First-principles data

Q: What does PBEsol+SOC give for RbUF₆ (R3̄)?
A: The magnetic moment is 0.1 μB/atom.

Task: estimate the r2SCAN result for Pd2P2O7 (C2/c).
Answer: magnetic moment 0.0 μB/atom

Task: estimate the r²SCAN+U result for Rb₂NiF₄ (I4/mmm).
Answer: magnetic moment 0.0 μB/atom

Task: estimate the r2SCAN result for CrBe2 (P63/mmc).
Answer: magnetic moment 0.0 μB/atom